With DFT (r2SCAN), we obtain for a (0001)-oriented rhombohedral LiSn$_3$ surface (R$\bar{3}$m) (remark: on (0001), N next to Li, H to Li and Sn) a dissociative adsorption barrier of gas-phase NH$_3$ (r2SCAN) of 0.36 eV, a r2SCAN activation energy for dissociation of adsorbed NH$_3$ of 1.12 eV, a NH$_3$ dissociation TS energy (r2SCAN) of 0.36 eV and a r²SCAN co-adsorption energy of adjacent NH$_3$ fragments of -0.46 eV. Calculations on the (110) surface of ZrTiN2 (P4/mmm) with DFT (r2SCAN) (remark: on (110), with the saddle 0.04 eV below the gas) yield a dissociative adsorption barrier of gas-phase NH$_3$ (r2SCAN) of 0.00 eV.